Task: estimate the r2SCAN+SOC result for barium zirconium nitride (Ba4ZrN4) (No. 2) (remark: The undoped crystal's own electrons and holes change the coefficient by 10 μV/K or more up to 10¹⁸ per cm³ at 900 K, and the second set's often at heavier doping and lower temperature too. Those values hang on the gap, and on giving electrons and holes the same relaxation time. r2SCAN usually makes a gap too narrow).
Answer: undoped conductivity σ divided by scattering time τ at 600 K 2.1e-05 ×10¹⁸ per Ω m s and undoped conductivity σ divided by scattering time τ at 900 K 0.0025 ×10¹⁸ per Ω m s

Q: What does r2SCAN+SOC give for HoIrSi3 (I4mm) (remark: The undoped crystal's own electrons and holes change the coefficient by 10 μV/K or more up to 10²¹ per cm³ at 300 K, up to 10²¹ at 600 K and up to 10²¹ at 900 K, and the second set's often at heavier doping and lower temperature too. Those values hang on the overlap, and on giving electrons and holes the same relaxation time. In the DFT code and without spin-orbit coupling, HSE06 gives these bands no gap)?
A: The undoped conductivity σ divided by scattering time τ at 300 K is 340 ×10¹⁸ per Ω m s, the undoped conductivity σ divided by scattering time τ at 600 K is 350 ×10¹⁸ per Ω m s and the undoped conductivity σ divided by scattering time τ at 900 K is 350 ×10¹⁸ per Ω m s.

Task: estimate the r2SCAN+SOC result for Zr2TeS3 (C2/m) (remark: The undoped crystal's own electrons and holes change the coefficient by 10 μV/K or more up to 10¹⁹ per cm³ at 300 K, up to 10²⁰ at 600 K and up to 10²⁰ at 900 K, and the second set's often at heavier doping and lower temperature too. Those values hang on the gap, and on giving electrons and holes the same relaxation time. r2SCAN usually makes a gap too narrow. HSE06 gives these bands a gap of 0.39 eV).
Answer: undoped conductivity σ divided by scattering time τ at 300 K 0.62 ×10¹⁸ per Ω m s, undoped conductivity σ divided by scattering time τ at 600 K 4.1 ×10¹⁸ per Ω m s and undoped conductivity σ divided by scattering time τ at 900 K 9.0 ×10¹⁸ per Ω m s

Q: What does r2SCAN+SOC give for GaSbS3 (No. 62)?
A: The intrinsic σ/τ along the a axis at 900 K is 0.00033 ×10¹⁸ per Ω m s, the undoped conductivity σ along lattice vector b divided by scattering time τ at 900 K is 0.00056 ×10¹⁸ per Ω m s and the undoped electrical conductivity over relaxation time along the c axis at 900 K is 0.00026 ×10¹⁸ per Ω m s.

Q: What does r2SCAN+SOC give for titanium tin sulfide (TiSnS3) (No. 62) (remark: The undoped crystal's own electrons and holes change the coefficient by 10 μV/K or more up to 10¹⁹ per cm³ at 600 K and up to 10²⁰ at 900 K, and the second set's often at heavier doping and lower temperature too. Those values hang on the gap, and on giving electrons and holes the same relaxation time. r2SCAN usually makes a gap too narrow. HSE06 gives these bands a gap of 0.82 eV)?
A: The intrinsic σ/τ along the a axis at 300 K is 0.0023 ×10¹⁸ per Ω m s, the intrinsic σ/τ along the a axis at 600 K is 0.21 ×10¹⁸ per Ω m s, the intrinsic σ/τ along the a axis at 900 K is 1.0 ×10¹⁸ per Ω m s, the undoped conductivity σ along lattice vector b divided by scattering time τ at 300 K is 0.0031 ×10¹⁸ per Ω m s, the undoped conductivity σ along lattice vector b divided by scattering time τ at 600 K is 0.35 ×10¹⁸ per Ω m s and the undoped conductivity σ along lattice vector b divided by scattering time τ at 900 K is 2.1 ×10¹⁸ per Ω m s.

Q: What does r2SCAN+SOC give for Zn4O3S (No. 121)?
A: The intrinsic σ/τ along the a axis at 900 K is 0.0030 ×10¹⁸ per Ω m s and the undoped electrical conductivity over relaxation time along the c axis at 900 K is 0.0033 ×10¹⁸ per Ω m s.

Task: estimate the r2SCAN+SOC result for BaCu4As2 (R-3m) (remark: The undoped crystal's own electrons and holes change the coefficient by 10 μV/K or more up to 10²¹ per cm³ at 300 K, up to 10²¹ at 600 K and up to 10²¹ at 900 K, and the second set's often at heavier doping and lower temperature too. Those values, of which some even have their sign reversed, hang on the overlap, and on giving electrons and holes the same relaxation time. r2SCAN can close a real gap).
Answer: undoped conductivity σ divided by scattering time τ at 300 K 170 ×10¹⁸ per Ω m s, undoped conductivity σ divided by scattering time τ at 600 K 170 ×10¹⁸ per Ω m s and undoped conductivity σ divided by scattering time τ at 900 K 180 ×10¹⁸ per Ω m s

Q: What does r2SCAN+SOC give for Cd2TeSe (R3m) (remark: The undoped crystal's own electrons and holes change the coefficient by 10 μV/K or more up to 10¹⁸ per cm³ at 600 K and up to 10¹⁹ at 900 K, and the second set's often at heavier doping and lower temperature too. Those values, of which some even have their sign reversed, hang on the gap, and on giving electrons and holes the same relaxation time. r2SCAN usually makes a gap too narrow. HSE06 gives these bands a gap of 0.77 eV)?
A: The undoped conductivity σ divided by scattering time τ at 300 K is 0.00024 ×10¹⁸ per Ω m s, the undoped conductivity σ divided by scattering time τ at 600 K is 0.041 ×10¹⁸ per Ω m s and the undoped conductivity σ divided by scattering time τ at 900 K is 0.29 ×10¹⁸ per Ω m s.

Task: estimate the HSE06+SOC result for ZnIn3AsSe4 (P1).
Answer: relaxation-time-normalized electrical conductivity of the undoped crystal along its most conductive axis at 900 K 0.00031 ×10¹⁸ per Ω m s, undoped electrical conductivity normalised by relaxation time τ (second principal axis, 900 K) 0.00027 ×10¹⁸ per Ω m s and undoped electrical conductivity over relaxation time along the third principal axis at 900 K 0.00026 ×10¹⁸ per Ω m s

Q: What does r2SCAN+SOC give for Zn2SnSiAs4 (No. 82) (remark: The undoped crystal's own electrons and holes change the coefficient by 10 μV/K or more up to 10¹⁸ per cm³ at 900 K, and the second set's often at heavier doping and lower temperature too. Those values hang on the gap, and on giving electrons and holes the same relaxation time. r2SCAN usually makes a gap too narrow. HSE06 gives these bands a gap of 1.31 eV)?
A: The intrinsic σ/τ along the a axis at 600 K is 0.00061 ×10¹⁸ per Ω m s, the intrinsic σ/τ along the a axis at 900 K is 0.022 ×10¹⁸ per Ω m s, the undoped electrical conductivity over relaxation time along the c axis at 600 K is 0.00048 ×10¹⁸ per Ω m s and the undoped electrical conductivity over relaxation time along the c axis at 900 K is 0.018 ×10¹⁸ per Ω m s.

Task: estimate the r2SCAN+SOC result for bismuth indium tungsten oxide (BiInWO6) (No. 163).
Answer: undoped conductivity σ divided by scattering time τ at 900 K 0.00033 ×10¹⁸ per Ω m s

Task: estimate the HSE06+SOC result for cadmium zinc selenide (Cd2ZnSe3) (No. 44).
Answer: undoped conductivity σ divided by scattering time τ at 900 K 0.00021 ×10¹⁸ per Ω m s

Task: estimate the HSE06+SOC result for silver manganese oxide (AgMnO4) (No. 14).
Answer: undoped conductivity σ divided by scattering time τ at 900 K 0.0020 ×10¹⁸ per Ω m s

Task: estimate the HSE06+SOC result for 3R-ZrCl2.
Answer: intrinsic σ/τ along the a axis at 900 K 0.0060 ×10¹⁸ per Ω m s and undoped electrical conductivity over relaxation time along the c axis at 900 K 0.0018 ×10¹⁸ per Ω m s

Q: What does r2SCAN+SOC give for CuGeSiP3 (No. 8) (remark: The undoped crystal's own electrons and holes change the coefficient by 10 μV/K or more up to 10²⁰ per cm³ at 300 K, up to 10²⁰ at 600 K and up to 10²⁰ at 900 K, and the second set's often at heavier doping and lower temperature too. Those values, of which some even have their sign reversed, hang on the overlap, and on giving electrons and holes the same relaxation time. r2SCAN can close a real gap. HSE06 gives these bands a gap of 0.37 eV)?
A: The undoped electrical conductivity over relaxation time along the third principal axis at 300 K is 1.8 ×10¹⁸ per Ω m s, the undoped electrical conductivity over relaxation time along the third principal axis at 600 K is 3.7 ×10¹⁸ per Ω m s and the undoped electrical conductivity over relaxation time along the third principal axis at 900 K is 5.8 ×10¹⁸ per Ω m s.

Q: What does HSE06+SOC give for mercury beryllium selenide (Hg3BeSe4) (No. 121)?
A: The intrinsic σ/τ along the a axis at 600 K is 0.0032 ×10¹⁸ per Ω m s, the intrinsic σ/τ along the a axis at 900 K is 0.062 ×10¹⁸ per Ω m s, the undoped electrical conductivity over relaxation time along the c axis at 600 K is 0.0026 ×10¹⁸ per Ω m s and the undoped electrical conductivity over relaxation time along the c axis at 900 K is 0.053 ×10¹⁸ per Ω m s.